When orthorhombic Y2Au3Al5 [Ibam, No. 72] is calculated with r2SCAN, the L* is 74, the CIELAB a* is 2, the b* value is -1 and the colour coordinate C* (CIELAB) is 2. When trigonal SrCaMg2In2 [P-3m1, No. 164] is calculated with r2SCAN, the reflectance dip wavelength is 490 nm and the reflectivity at the dip wavelength is 49 %. When CdO [Fm-3m] (+0.8% biaxial strain in the (001) plane) is calculated with PBEsol, the D(E) averaged from about 0.2 eV below to about 0.2 eV above EF is 0.226 states/eV per atom, the average Fermi velocity is 2.244 10⁵ m/s, the strain energy Es is 0.964 meV atom⁻¹ and the average in-plane stress (σxx + σyy)/2 (tensile > 0) is 1.603 GPa. When a H_i center in orthorhombic CdGeAsP [I2_12_12_1, No. 24] is calculated with r2SCAN with HSE06 band edges, the Ec − ε(+/0) is 0.00 eV. When hexagonal Sc2NS [P6_3/mmc, No. 194] is calculated with PBEsol, the E_f is -2.0 eV per atom. We ran r2SCAN shifted to the HSE06 gap on triclinic Cs2AcPu2O7 [P1, No. 1] and found that its long-wavelength refractive index is 2.01, its high-frequency dielectric constant is 4.06, its index of refraction at 589 nm is 2.10, its optical birefringence (λ → ∞) is 0.182, its birefringence at 589 nm is 0.259 and its lowest photon energy with direct absorption coefficient α_dir ≥ 1 μm⁻¹ is 2.62 eV. When Rb4La3NpSe8 [R-3m] is calculated with r2SCAN+rVV10, the energy above the convex hull is 1 meV atom⁻¹, the cohesive energy of the solid is 4.67 eV per atom, the calculated density is 5.08 g/cm^3 and the E_form (SOC) is -2.000 eV per atom. We ran r2SCAN on monoclinic TiTa [P2_1/m, No. 11] and found that its imaginary part of the interband dielectric function averaged over 800–2500 nm is 57.2, its average 700–1350 nm optical absorption per particle volume for a small spherical nanoparticle in water is 4.33 μm² per μm³ and its average 400–700 nm optical absorption per particle volume for a small spherical nanoparticle in water is 15.0 μm² per μm³. We ran r2SCAN on Y(SeO3)2 [P21/c] and found that its mean Y on-site force constant is 184 N/m, its mean Se on-site force constant is 549 N/m and its mean O on-site force constant is 221 N/m. When Cs2ZrI6 [Fm-3m] is calculated with r2SCAN+rVV10, the energy above the convex hull is 0.0 meV atom⁻¹, the cohesive energy of the solid is 3.28 eV per atom, the calculated density is 4.76 g/cm^3 and the E_form (SOC) is -1.458 eV per atom. When orthorhombic Ti4GeSi7 [I2_12_12_1, No. 24] is calculated with r2SCAN, the r2SCAN-calculated λ × mean-squared phonon energy is 327 meV² and the electron-phonon-coupling-weighted log-average phonon energy is 29.2 meV. When rhombohedral Ba3Er4O9 [R32, No. 155] is calculated with r2SCAN, the mean Bader charge on barium atoms is 1.53 e, the mean Bader charge on erbium atoms is 2.12 e and the mean Bader charge on oxygen atoms is -1.45 e. We ran r2SCAN on tetragonal YPd15Sn4 [P4/mmm, No. 123] and found that its intraband plasma frequency is 2.15 eV, its r.m.s. Fermi speed is 4.99 ×10⁵ m/s, its interconnect figure of merit ρλ is 54.3 ×10⁻¹⁶ Ω m², its lowest Drude plasma frequency is 1.57 eV, its maximum Drude plasma frequency is 2.40 eV and its ρλ product along the best axis is 44.4 ×10⁻¹⁶ Ω m². When a hexagonal Ti2Al(10-10) slab [P-62m, No. 189] (film thickness 8.7 Å) is calculated with HSE06, the WF is 3.4 eV. When holes in normal spinel Li2ZnCl4 is calculated with HSE06+SOC, the 600 K Seebeck coefficient when doped to 1e+18 carriers per cubic centimeter is 791 μV/K, the 600 K Seebeck coefficient when doped to 1e+19 carriers per cubic centimeter is 593 μV/K, the 600 K Seebeck coefficient when doped to 1e+20 carriers per cubic centimeter is 395 μV/K and the 600 K Seebeck coefficient when doped to 1e+21 carriers per cubic centimeter is 200 μV/K. When monoclinic TiWO5 [C2/m, No. 12] is calculated with DD-r2SCANH with spin-orbit coupling, the calculated energy gap is 3.6 eV. We ran r2SCAN on tetragonal Ba5Y8Zn4O21 [I4/m, No. 87] and found that its mean phonon frequency ⟨ω⟩ for Ba atoms is 102 cm^-1, its mean phonon frequency ⟨ω⟩ for Y atoms is 198 cm^-1, its mean phonon frequency ⟨ω⟩ for Zn atoms is 193 cm^-1 and its mean phonon frequency ⟨ω⟩ for O atoms is 366 cm^-1. We ran WC on orthorhombic Pb2ZrSnO6 [Pmm2, No. 25] (+2% (001) biaxial strain) (remark: doubtful) and found that its hole conductivity effective mass (directional harmonic mean) is 1.746 m₀. We ran HSE06 on tetragonal BeMgZn2Te4 [P-42m, No. 111] and found that its bulk modulus K is 49 GPa. We ran strained cells' stresses (r2SCAN+rVV10) on petzite (Ag3AuTe2) and found that its input longitudinal modulus for the AMSET calculation is 70 GPa. When holes in monoclinic NaGaCr2O8 [C2/m, No. 12] is calculated with HSE06+SOC, the 300 K Seebeck coefficient when doped to 1e+18 carriers per cubic centimeter is 680 μV/K, the 300 K Seebeck coefficient when doped to 1e+19 carriers per cubic centimeter is 482 μV/K, the 300 K Seebeck coefficient when doped to 1e+20 carriers per cubic centimeter is 288 μV/K and the 300 K Seebeck coefficient when doped to 1e+21 carriers per cubic centimeter is 112 μV/K. We ran r2SCAN+rVV10 on C30H40S8 [P-1] and found that its energy above the convex hull is 107 meV atom⁻¹, its cohesive energy of the solid is 4.54 eV per atom and its calculated density is 1.40 g/cm^3. When Th3N2 [P-3m1] is calculated with r2SCAN, the magnetization M is 0.0 μB/atom. When trigonal RbLiZnF6 [P312, No. 149] is calculated with HSE03, the frequency of the lowest Γ-point optical mode (negative values denote imaginary frequencies) is -273.4 cm^-1. We ran r2SCAN on BaMgHgF6 [Imma] and found that its Mg quadrupolar coupling magnitude is 4.33 MHz and its highest NQR transition frequency for Mg is 1.25 MHz. We ran r2SCAN on orthorhombic BaMgF4 [Cmc2_1, No. 36] and found that its shear modulus of elasticity is 34.0 GPa, its Young modulus is 86.0 GPa, its Poisson ratio (ν) is 0.26, its calculated density is 4.54 g/cm^3, its hydrostatic bulk modulus is 57.3 GPa and its universal anisotropy index A^U is 0.69. Experimentally, it has a shear modulus of 33.18 GPa (orthorhombic, 293 K, Hill average of measured single-crystal constants, ultrasonic pulse), a Poisson's ratio of 0.269 (orthorhombic, 293 K, Hill average of measured single-crystal constants, ultrasonic pulse), a density of 4.539 g/cm³ (orthorhombic, 293 K, X-ray density) and a bulk modulus of 60.65 GPa (orthorhombic, 293 K, adiabatic, Hill average of measured single-crystal constants, ultrasonic pulse). We ran r2SCAN on orthorhombic SrPdZn2Sn [Imm2, No. 44] and found that its spectral width of the hyperbolic regime is 0.00 eV and its average imaginary part of the interband relative permittivity (800–2500 nm) is 27. When MgRh4Zn2Sn [R-3m] is calculated with r2SCAN, the principal EFG component Vzz at the Mg site is 0.01 ×10²¹ V/m², the principal EFG component Vzz at the Zn site is 0.61 ×10²¹ V/m², the asymmetry parameter of the electric field gradient at Zn is 0.00, the Zn quadrupolar coupling magnitude is 1.80 MHz, the highest NQR transition frequency for Zn is 0.540 MHz and the principal EFG component Vzz at the Sn site is -1.16 ×10²¹ V/m². We ran r2SCAN on rhombohedral Pb4Ti3TeO13 [R3m, No. 160] and found that its CBM effective mass is 0.35 m₀. When hexagonal Ca3AlN3 [P6_3/m, No. 176] is calculated with r2SCAN, the principal EFG component Vzz at the Ca site is 5.13 ×10²¹ V/m², the asymmetry parameter of the electric field gradient at Ca is 0.11, the Ca quadrupolar coupling magnitude is 5.06 MHz, the highest NQR transition frequency for Ca is 1.08 MHz, the principal EFG component Vzz at the Al site is 7.26 ×10²¹ V/m² and the asymmetry parameter of the electric field gradient at Al is 0.00. When hexagonal HoRhSn [P-62m, No. 189] is calculated with r2SCAN, the principal EFG component Vzz at the Sn site is -8.68 ×10²¹ V/m² and the asymmetry parameter of the electric field gradient at Sn is 0.69. When tetragonal ZrOSe [P4/nmm, No. 129] is calculated with r2SCAN+rVV10, the E_f is -2.7 eV per atom.